r²SCAN with independent particles and HSE06's gap, at long wavelengths predicts that rhombohedral Ge3 Mg1 Te5 Zn1 [R3m] has a static birefringence Δn (IPA) of 0.496 and a n(0) (IPA) of 4.16. r²SCAN+rVV10 with independent particles and HSE06's gap, at long wavelengths gives orthorhombic Al5 Nb3 O12 [Cmcm] a static birefringence Δn (IPA) of 0.663 and a n(0) (IPA) of 2.43.